* SrRhPdP2 [I-4m2]: DFT (r2SCAN) stiffness matrix element C11 173 GPa, stiffness matrix element C12 81.5 GPa, stiffness matrix element C13 89.4 GPa, stiffness matrix element C33 208 GPa, stiffness matrix element C44 70.4 GPa, stiffness matrix element C66 6.6 GPa
* NaOH [P21/m]: r2SCAN+rVV10 stiffness matrix element C44 25.2 GPa, stiffness matrix element C55 26.5 GPa, stiffness matrix element C66 32.8 GPa, stiffness matrix element C15 5.4 GPa, stiffness matrix element C25 -9.1 GPa, stiffness matrix element C35 13.2 GPa
* Heusler Co2FeSi: DFT (r2SCAN) stiffness matrix element C11 340 GPa, stiffness matrix element C12 171 GPa, stiffness matrix element C44 160 GPa
* C8H2Mn2O6 [R-3]: r2SCAN+rVV10 stiffness matrix element C15 0.4 GPa
* Sc6GeSb2Se3 [C2/m]: DFT (r2SCAN) stiffness matrix element C11 152 GPa, stiffness matrix element C12 34.1 GPa, stiffness matrix element C13 33.5 GPa, stiffness matrix element C22 138 GPa, stiffness matrix element C23 60.3 GPa, stiffness matrix element C33 138 GPa
* FeRhAs6 [C2/m]: DFT (r2SCAN) stiffness matrix element C11 216 GPa, stiffness matrix element C12 53.9 GPa, stiffness matrix element C13 67.2 GPa, stiffness matrix element C22 232 GPa, stiffness matrix element C23 59.9 GPa, stiffness matrix element C33 229 GPa
* RhGa2Sn [Cmcm]: DFT (r2SCAN) stiffness matrix element C11 135 GPa, stiffness matrix element C12 99.1 GPa, stiffness matrix element C13 88.6 GPa, stiffness matrix element C22 258 GPa, stiffness matrix element C23 63.3 GPa, stiffness matrix element C33 147 GPa
* C2H6N4O [P2_1/c]: r2SCAN+rVV10 stiffness matrix element C46 4.8 GPa